Q: What does r2SCAN with HSE06 band edges give for a vacant Ti site in anatase (TiO₂) (remark: further charges may be stable)?
A: The unpaired electrons (charge +4) is 0.00, the unpaired electrons (charge +3) is 1, the unpaired electrons (charge 0) is 2 and the unpaired electrons (charge -4) is 0.00.

Task: estimate the Meep, on r2SCAN+rVV10 result for Sc₅SiTe₄ (I4/m).
Answer: wire-grid extinction ratio at 365 nm 21.9 dB and wire-grid transmittance at 365 nm 68 %

Task: estimate the r²SCAN result for strontium copper antimonide (Sr₃Cu₄Sb₄) (Immm).
Answer: nearest neighbours (Cu–Cu) 2.52 Å, nearest neighbours (Cu–Sb) 2.68 Å and nearest neighbours (Sr–Sb) 3.17 Å

Task: estimate the r²SCAN result for intermetallic Zn₂Ga₄Al (R-3m).
Answer: colour CIELAB (L*) 97, colour CIELAB (a*) 0.00, colour CIELAB (b*) 1 and colour CIELAB (C*) 1